Simulation summary

At the DD-RSH-CAM level, TlPF6 [R-3] shows a calculated band gap of 9.63 eV.
At the r2SCAN meta-GGA level, Ti2Pd9Bi [P4/mmm] shows a formation energy of -0.51 eV/atom.
At the r2SCAN meta-GGA level, Sr2Ca3Ag2 [C2/m, #12] shows an elastic constant (C11) of 29.0 GPa, an elastic constant (C12) of 20.0 GPa, an elastic constant (C13) of 16.7 GPa, an elastic constant (C22) of 32.8 GPa, an elastic constant (C23) of 19.5 GPa and an elastic constant (C33) of 28.8 GPa.
According to r2SCAN meta-GGA, YScIr2 [Cmmm] has a formation energy of -0.93 eV/atom.